We ran optB88-vdW on rutile tin dioxide and found that its volume of the unit cell (6 atoms) is 75.99 Å³.
We ran GFN1-xTB (tight binding) on InGaP2 (P3m1) and found that its volume of the unit cell is 290.1 Å³ and its number of formula units Z is 3.
When PbCd2SSe2 (Imm2) is calculated with HISS+SOC, the volume of the unit cell is 366.7 Å³ and the number of atoms in the cell is 12.
We ran r²SCAN+D4 on silicon diselenide (C2/c) and found that its volume of the unit cell is 1305 Å³ and its number of atoms in the cell is 48.
When MnCaTe₂O₈ (C2/m) is calculated with r²SCAN+rVV10, the volume of the unit cell (24 atoms) is 331.1 Å³.
We ran HSE06 on Pd₃V₂ (I4/mmm) and found that its volume of the unit cell is 139.6 Å³, its number of atoms in the cell is 10 and its volume per atom is 13.96 Å³.
We ran r²SCAN+rVV10 on Re(NH₃)₂O(OH)₂·2H₂O (C2) and found that its volume of the unit cell is 288.8 Å³ and its number of atoms in the cell is 40.
When LaYScGaC (Pmmm) is calculated with r2SCAN, the volume of the unit cell (15 atoms) is 343.3 Å³.
When Lu₂Cu₂STe₃ (C2) is calculated with r2SCAN, the volume of the unit cell is 398.9 Å³, the number of formula units Z is 2 and the volume per atom is 24.93 Å³.
We ran PBEsol on ordered Zr₀.₅Hf₀.₅N (P4/mmm) and found that its volume of the unit cell (4 atoms) is 46.38 Å³.
When FeLiCs₂F₆ (Fm3̄m) is calculated with r²SCAN+U, the volume of the unit cell is 628.4 Å³ and the number of atoms in the cell is 40.
When BaW2O6 (C2/m) is calculated with r2SCAN, the volume of the unit cell is 273.9 Å³, the number of formula units Z is 2 and the volume per atom is 15.22 Å³.
We ran r²SCAN+rVV10 on BaIn2Al2 (I4/mmm) and found that its volume of the unit cell (Z = 2) is 263.8 Å³.
When SnIn₄TeBr₄ (Imm2) is calculated with HSEsol, the volume of the unit cell (Z = 2) is 622.4 Å³.
When CaAgAs (P-62m) is calculated with SevenNet-0 (machine-learned potential), the volume of the unit cell is 197.5 Å³ and the number of formula units Z is 3.
We ran HSE06 on ordered Rb₀.₅K₀.₅HSO₃ (P1) and found that its volume of the unit cell is 180.1 Å³, its number of atoms in the cell is 12 and its volume per atom is 15.01 Å³.
We ran MACE-MPA-0 (machine-learned potential) on LuAP (R3c) and found that its volume of the unit cell (hexagonal axes) is 307.3 Å³ and its number of atoms in the cell is 30.
We ran PBE on W₂Ti (P3̄m1) and found that its volume of the unit cell (3 atoms) is 48.12 Å³.
We ran r²SCAN+D3 on MgF₂·5H₂O (P1̄) and found that its volume of the unit cell is 295.9 Å³ and its number of atoms in the cell is 36.
When ScLuB₂O₆ (R3̄) is calculated with PBEsol, the volume of the unit cell (hexagonal axes, 30 atoms) is 317.6 Å³.
We ran PET-OMat-S (machine-learned potential) on AlPdZrHf (F4̄3m) and found that its volume of the unit cell (Z = 4) is 298.6 Å³.
We ran r²SCAN+D3(BJ) on BiMgSbF₈ (Cm) and found that its volume of the unit cell is 308.6 Å³ and its number of atoms in the cell is 22.
We ran r2SCAN on γ2-Al₈Mn₅ (R3m) and found that its volume of the unit cell (hexagonal axes, 78 atoms) is 1129 Å³.
When VCu₃S₃Se (R3m) is calculated with r2SCAN, the volume of the unit cell (hexagonal axes) is 479.4 Å³ and the number of atoms in the cell is 24.